According to hybrid DFT (HSE06), FrLi2As [Pmmn] has a unit cell volume of 220.9 Å³ and a number of atoms in the cell of 8.
At the DFT (PBEsol) level, cubic Mg3GaO [#221] shows a unit cell volume of 76.35 Å³ and a number of atoms in the cell of 5.
At the AM05 level, monoclinic tantalum(III) chloride (TaCl3) [#12] (remark: it relaxed far from the starting structure) shows a volume of the conventional unit cell (16 atoms) of 580.2 Å³.
At the r2SCAN+D3(BJ) level, tetragonal CaAl2 [#141] shows a unit cell volume (12 atoms) of 250.1 Å³ and a volume per atom of 20.84 Å³.
At the MACE-MPA-0+D3(BJ) (machine-learned potential) level, fergusonite yttrium orthotantalate [#15] shows a volume of the unit cell of 298.1 Å³, a number of atoms in the cell of 24 and a volume per atom of 12.42 Å³.
At the DFT (PBEsol) level, Pb2AlNbO6 [Fm-3m] shows a conventional cell volume (Z = 4) of 478.9 Å³.
At the SevenNet-0 (machine-learned potential) level, tetragonal TiNiCu2Al8 [#89] (remark: doubtful: it relaxed to a cell whose proportions differ from the given one's by over 8%) shows a cell volume of 185.4 Å³ and a number of atoms in the cell of 12.
At the DFT (r2SCAN) level, trigonal MgSnTeO6 [#149] shows a unit cell volume (9 atoms) of 105.8 Å³ and a volume per atom of 11.75 Å³.
At the CHGNet 0.3.0 (machine-learned potential) level, tetragonal Mg3CdN2O [#123] shows a unit-cell volume (7 atoms) of 83.86 Å³.
According to PET-MAD-S 1.6 (machine-learned potential), Mo5Ru [P4/mmm] has a volume of the conventional unit cell (6 atoms) of 92.36 Å³ and a volume per atom of 15.39 Å³.
According to r2SCAN+rVV10, rhombohedral P3NS3 [#146] has a unit cell volume (hexagonal axes) of 429.2 Å³ and a number of atoms in the cell of 21.
At the DFT (r2SCAN) level, tetragonal trinickel silicide (Ni3Si) [#82] shows a cell volume V (32 atoms) of 348.2 Å³.
At the PET-OMAD-S (machine-learned potential) level, cubic Au4In7Sb [#215] shows a conventional cell volume (Z = 1) of 282.9 Å³.
According to PET-OMAD-S (machine-learned potential), rhombohedral ordered Ge0.75Si0.25 [#160] has a cell volume (hexagonal axes, 12 atoms) of 263.6 Å³ and a volume per atom of 21.97 Å³.
At the DFT (PBEsol) level, Ca3MgAg3 [Cmcm] shows a volume of the conventional unit cell (28 atoms) of 709.0 Å³.
At the PET-OMat-S (machine-learned potential) level, cubic ordered Hg0.25Zn0.75Se [#215] shows a volume of the unit cell of 202.3 Å³ and a number of atoms in the cell of 8.